According to r²SCAN, hexagonal Ti10Ge3Sb3 (P-62m) has a principal component of the electric field gradient at the germanium site of 8.63 ×10²¹ V/m², a germanium electric field gradient (EFG) asymmetry parameter of 0.73, a Ge quadrupolar coupling constant CQ (absolute value) of 40.9 MHz, a max. NQR freq. (Ge) of 6.51 MHz, a principal component of the electric field gradient at the antimony site of -11.9 ×10²¹ V/m² and an antimony electric field gradient (EFG) asymmetry parameter of 0.84. According to r2SCAN+rVV10, LiBaP (P63/mmc) has a principal component of the electric field gradient at the lithium site of 0.38 ×10²¹ V/m², a lithium electric field gradient (EFG) asymmetry parameter of 0.00, a Li quadrupolar coupling constant CQ (absolute value) of 0.368 MHz, a max. NQR freq. (Li) of 0.184 MHz, a principal component of the electric field gradient at the barium site of -4.58 ×10²¹ V/m² and a barium electric field gradient (EFG) asymmetry parameter of 0.00. According to r²SCAN, tetragonal Pt5ZrMg4 (P4/mmm) has a principal component of the electric field gradient at the zirconium site of -4.37 ×10²¹ V/m², a zirconium electric field gradient (EFG) asymmetry parameter of 0.00, a Zr quadrupolar coupling constant CQ (absolute value) of 18.6 MHz and a max. NQR freq. (Zr) of 5.58 MHz. At the r²SCAN level, hexagonal Cd2Tm (P6/mmm) shows a principal component of the electric field gradient at the cadmium site of 13.2 ×10²¹ V/m² and a cadmium electric field gradient (EFG) asymmetry parameter of 0.00. At the r2SCAN+rVV10 level, monoclinic UTlBr6 (Cc) shows a principal component of the electric field gradient at the thallium site of 4.33 ×10²¹ V/m² and a thallium electric field gradient (EFG) asymmetry parameter of 0.37. At the r²SCAN level, Ni5RhPt6 (Immm) shows a principal component of the electric field gradient at the rhodium site of 2.40 ×10²¹ V/m² and a rhodium electric field gradient (EFG) asymmetry parameter of 0.92. According to r2SCAN+rVV10, monoclinic C7H19IN2 (P21) has a principal component of the electric field gradient at the iodine site of -2.80 ×10²¹ V/m², an iodine electric field gradient (EFG) asymmetry parameter of 0.87, an I quadrupolar coupling constant CQ (absolute value) of 46.6 MHz and a max. NQR freq. (I) of 12.6 MHz. At the r2SCAN+U level, trigonal VSrBaF6 (P-31c) shows a principal component of the electric field gradient at the fluorine site of 3.85 ×10²¹ V/m² and a fluorine electric field gradient (EFG) asymmetry parameter of 0.33. According to r2SCAN+U, monoclinic Co2VO7P (Cm) has a principal component of the electric field gradient at the cobalt site of 7.95 ×10²¹ V/m², a cobalt electric field gradient (EFG) asymmetry parameter of 0.08, a Co quadrupolar coupling constant CQ (absolute value) of 80.7 MHz, a max. NQR freq. (Co) of 17.3 MHz, a principal component of the electric field gradient at the vanadium site of 8.66 ×10²¹ V/m² and a vanadium electric field gradient (EFG) asymmetry parameter of 0.39. At the r²SCAN level, rhombohedral Ga2Cu2Y2La (R-3m) shows a principal component of the electric field gradient at the copper site of 7.02 ×10²¹ V/m², a copper electric field gradient (EFG) asymmetry parameter of 0.00, a Cu quadrupolar coupling constant CQ (absolute value) of 37.3 MHz, a max. NQR freq. (Cu) of 18.7 MHz, a principal component of the electric field gradient at the gallium site of 4.81 ×10²¹ V/m² and a gallium electric field gradient (EFG) asymmetry parameter of 0.00. According to r²SCAN, monoclinic TiZr3Mg (C2/m) has a principal component of the electric field gradient at the magnesium site of 0.97 ×10²¹ V/m², a magnesium electric field gradient (EFG) asymmetry parameter of 0.97, a Mg quadrupolar coupling constant CQ (absolute value) of 4.65 MHz, a max. NQR freq. (Mg) of 1.24 MHz, a principal component of the electric field gradient at the titanium site of 0.88 ×10²¹ V/m² and a titanium electric field gradient (EFG) asymmetry parameter of 0.62. At the r²SCAN level, hexagonal InNbTi (P63/mmc) shows a principal component of the electric field gradient at the titanium site of 2.90 ×10²¹ V/m², a titanium electric field gradient (EFG) asymmetry parameter of 0.00, a Ti quadrupolar coupling constant CQ (absolute value) of 17.3 MHz, a max. NQR freq. (Ti) of 3.71 MHz, a principal component of the electric field gradient at the niobium site of 0.96 ×10²¹ V/m² and a niobium electric field gradient (EFG) asymmetry parameter of 0.00. At the r2SCAN+rVV10 level, PtHBr (Ama2) shows a principal component of the electric field gradient at the hydrogen site of -0.77 ×10²¹ V/m², a hydrogen electric field gradient (EFG) asymmetry parameter of 0.48, a H quadrupolar coupling constant CQ (absolute value) of 0.053 MHz, a max. NQR freq. (H) of 0.046 MHz, a principal component of the electric field gradient at the bromine site of -37.2 ×10²¹ V/m² and a bromine electric field gradient (EFG) asymmetry parameter of 0.40. According to r²SCAN, La4Pd3Sn (Pmm2) has a principal component of the electric field gradient at the tin site of -5.43 ×10²¹ V/m² and a tin electric field gradient (EFG) asymmetry parameter of 0.14. According to r²SCAN, hexagonal CmCl3 (P63/m) has a principal component of the electric field gradient at the chlorine site of -5.18 ×10²¹ V/m², a chlorine electric field gradient (EFG) asymmetry parameter of 0.44, a Cl quadrupolar coupling constant CQ (absolute value) of 10.2 MHz and a max. NQR freq. (Cl) of 5.28 MHz. At the r²SCAN level, tetragonal ZnRuNi2 (P4/mmm) shows a principal component of the electric field gradient at the nickel site of -0.85 ×10²¹ V/m², a nickel electric field gradient (EFG) asymmetry parameter of 0.00, a Ni quadrupolar coupling constant CQ (absolute value) of 3.32 MHz, a max. NQR freq. (Ni) of 1.66 MHz, a principal component of the electric field gradient at the ruthenium site of -0.68 ×10²¹ V/m² and a ruthenium electric field gradient (EFG) asymmetry parameter of 0.00. At the r2SCAN+rVV10 level, monoclinic C2H10As2N2O4 (C2/c) shows a principal component of the electric field gradient at the nitrogen site of 3.40 ×10²¹ V/m², a nitrogen electric field gradient (EFG) asymmetry parameter of 0.30, a N quadrupolar coupling constant CQ (absolute value) of 1.68 MHz and a max. NQR freq. (N) of 1.39 MHz. According to r²SCAN, trigonal Pt2RhYGe2 (P-3m1) has a principal component of the electric field gradient at the yttrium site of -2.03 ×10²¹ V/m², an yttrium electric field gradient (EFG) asymmetry parameter of 0.00, a principal component of the electric field gradient at the germanium site of 9.44 ×10²¹ V/m², a germanium electric field gradient (EFG) asymmetry parameter of 0.00, a Ge quadrupolar coupling constant CQ (absolute value) of 44.7 MHz and a max. NQR freq. (Ge) of 7.45 MHz. At the r2SCAN+U level, tetragonal CrMg30CaO32 (P4/mmm) shows a principal component of the electric field gradient at the calcium site of 0.42 ×10²¹ V/m², a calcium electric field gradient (EFG) asymmetry parameter of 0.00, a Ca quadrupolar coupling constant CQ (absolute value) of 0.410 MHz, a max. NQR freq. (Ca) of 0.088 MHz, a principal component of the electric field gradient at the chromium site of -9.51 ×10²¹ V/m² and a chromium electric field gradient (EFG) asymmetry parameter of 0.00. At the r²SCAN level, hexagonal Hf4C3As (P63/mmc) shows a principal component of the electric field gradient at the arsenic site of -2.92 ×10²¹ V/m², an arsenic electric field gradient (EFG) asymmetry parameter of 0.00, an As quadrupolar coupling constant CQ (absolute value) of 22.0 MHz and a max. NQR freq. (As) of 11.0 MHz. At the r²SCAN level, tetragonal Sn4AuPt3Sr2 (P-4m2) shows a principal component of the electric field gradient at the strontium site of 1.16 ×10²¹ V/m², a strontium electric field gradient (EFG) asymmetry parameter of 0.70, a Sr quadrupolar coupling constant CQ (absolute value) of 8.57 MHz and a max. NQR freq. (Sr) of 1.37 MHz. According to r²SCAN, tetragonal Ga2InRh2 (P4/mbm) has a principal component of the electric field gradient at the gallium site of -5.78 ×10²¹ V/m², a gallium electric field gradient (EFG) asymmetry parameter of 0.47, a Ga quadrupolar coupling constant CQ (absolute value) of 23.9 MHz and a max. NQR freq. (Ga) of 12.4 MHz. According to r²SCAN, CuAg5Ga4 (C2/m) has a principal component of the electric field gradient at the copper site of 1.33 ×10²¹ V/m², a copper electric field gradient (EFG) asymmetry parameter of 0.77, a Cu quadrupolar coupling constant CQ (absolute value) of 7.08 MHz and a max. NQR freq. (Cu) of 3.88 MHz. At the r²SCAN level, tetragonal ZnPd6Sb (P4/mmm) shows a principal component of the electric field gradient at the zinc site of -0.62 ×10²¹ V/m², a zinc electric field gradient (EFG) asymmetry parameter of 0.00, a Zn quadrupolar coupling constant CQ (absolute value) of 1.84 MHz, a max. NQR freq. (Zn) of 0.553 MHz, a principal component of the electric field gradient at the antimony site of 0.82 ×10²¹ V/m² and an antimony electric field gradient (EFG) asymmetry parameter of 0.00.